Simulation summary

r2SCAN+rVV10 predicts that non-crystalline C65H21Si14 (mass density 1.864 g cm⁻³) (remark: a learned potential made the glass) has a Cahill-Pohl minimum thermal conductivity at 300 K of 1.5 W/(m K), a Cahill-Pohl minimum thermal conductivity at high temperature of 2.1 W/(m K), a longitudinal speed of sound of 8.57 km/s and a transverse speed of sound of 5.00 km/s. r2SCAN gives Y2NbRh3 in R-3m, #166 a nearest neighbours (Nb–Rh) of 2.60 Å and a nearest neighbours (Y–Rh) of 2.97 Å.